Simulation summary

r2SCAN + SOC gives holes in Ag3SnP7 (P21/m) (remark: The undoped crystal's own electrons and holes change the coefficient by 10 μV/K or more up to 10¹⁸ per cm³ at 600 K and up to 10¹⁹ at 900 K, and the second set's often at heavier doping and lower temperature too. Those values hang on the gap, and on giving electrons and holes the same relaxation time. r2SCAN usually makes a gap too narrow. HSE06 gives these bands a gap of 1.09 eV) a (PF/τ)_max (300 K) of 8.6 ×10¹⁰ W/(m K² s), a (PF/τ)_max (600 K) of 25 ×10¹⁰ W/(m K² s) and a (PF/τ)_max (900 K) of 39 ×10¹⁰ W/(m K² s).
r2SCAN + SOC predicts that electrons in Zn2Ga2O5 (R3m) has a (PF/τ)_max (300 K) of 2.0 ×10¹⁰ W/(m K² s), a (PF/τ)_max (600 K) of 5.4 ×10¹⁰ W/(m K² s) and a (PF/τ)_max (900 K) of 9.8 ×10¹⁰ W/(m K² s).
HSE06 + SOC gives p-type carriers in CuScOSe (No. 129) a (PF/τ)_max (300 K) of 28 ×10¹⁰ W/(m K² s), a (PF/τ)_max (600 K) of 64 ×10¹⁰ W/(m K² s) and a (PF/τ)_max (900 K) of 91 ×10¹⁰ W/(m K² s).
r2SCAN + SOC predicts that p-type carriers in Na3As-type Na₃Sb (remark: The undoped crystal's own electrons and holes change the coefficient by 10 μV/K or more up to 10¹⁸ per cm³ at 900 K, and the second set's often at heavier doping and lower temperature too. Those values hang on the gap, and on giving electrons and holes the same relaxation time. r2SCAN usually makes a gap too narrow. HSE06 gives these bands a gap of 0.85 eV) has a maximum power factor divided by relaxation time at 300 K with a Seebeck coefficient magnitude of at least 100 μV/K of 7.1 ×10¹⁰ W/(m K² s).